Calculated properties

LaAgSe₂O₈ (P3̄m1) | r²SCAN | DOS effective mass m_d* of the conduction band 0.55 m_e | conduction band effective density of states N_c at room temperature 1e+19 cm⁻³ | E_CB2 − E_CB1 1.31 eV | hole effective mass 11 m_e | m_h* (DOS) 28 m_e | effective density of states in the valence band at room temperature 3.8e+21 cm⁻³
VLiNa₂F₆ (P2₁/c) | r2SCAN+U | DOS effective mass m_d* of the conduction band 23 m_e | conduction band effective density of states N_c at room temperature 2.8e+21 cm⁻³ | spacing of the two lowest conduction bands in the spin channel of the CBM 0.00 eV | energy separation to the opposite-spin conduction band minimum 1.24 eV | hole effective mass 27 m_e | m_h* (DOS) 15 m_e
Cr₃TiP₆O₂₄ (P1) | r2SCAN+U | DOS effective mass m_d* of the conduction band 4.5 m_e | conduction band effective density of states N_c at room temperature 2.4e+20 cm⁻³ | spacing of the two lowest conduction bands in the spin channel of the CBM 0.02 eV | energy separation to the opposite-spin conduction band minimum 1.82 eV | hole effective mass 9.8 m_e | m_h* (DOS) 8.9 m_e
BeCd₃Te₄ (P4̄3m) | r2SCAN+rVV10 | DOS effective mass m_d* of the conduction band 0.13 m_e | conduction band effective density of states N_c at room temperature 1.2e+18 cm⁻³ | E_CB2 − E_CB1 0.80 eV | hole effective mass 0.75 m_e | m_h* (DOS) 2.7 m_e | effective density of states in the valence band at room temperature 1.1e+20 cm⁻³